Calculated properties

| compound | space group | system | functional | result | measured |
|---|---|---|---|---|---|
| CaMgGe | Pnma | interstitial H, in the growth that favours it most | r2SCAN with HSE06 band edges | formation energy with Fermi level at valence band top (charge +1) 1.24 eV; formation energy with Fermi level at valence band top (charge 0) 0.87 eV; formation energy with Fermi level at valence band top (charge -1) 0.87 eV | - |
| yttrium(III) fluoride (YF3) | P-3c1 | - | r2SCAN0 | calculated least direct gap 11.44 eV; density 5.35 g/cm³; energy above competing phases 27 meV/atom | YF3 (Pnma): density 5.07 g/cm³ |